First-principles data

formula  symmetry  method  ΘD (elastic) [K]
Al4SnSiSe2  I-4  DFT-HSE06  343.5